Simulation summary

Task: estimate the r2SCAN+rVV10 result for a vertical SnS/CdPSe₃ heterostructure of monolayers.
Answer: interlayer binding energy 15.3 meV Å⁻², interlayer spacing 3.45 angstrom and interfacial dipole 0.0180 eV